First-principles data

r2SCAN+U gives Mn2FeMoO6 (space group P1, #1) a volume of the unit cell of 110.3 Å³, a number of formula units Z of 1 and a volume per atom of 11.03 Å³.
DFT (r2SCAN) gives GdCoGa2 (space group Cmmm) a volume of the unit cell (16 atoms) of 291.8 Å³.
hybrid DFT (HSE06) predicts that ZnMoTeO6 (space group P21212) has a volume of the unit cell of 246.6 Å³ and a number of formula units Z of 2.
DFT (PBE) predicts that PbSi3C2Ge2 (space group Cmm2, #35) has a volume of the unit cell (16 atoms) of 277.7 Å³ and a volume per atom of 17.36 Å³.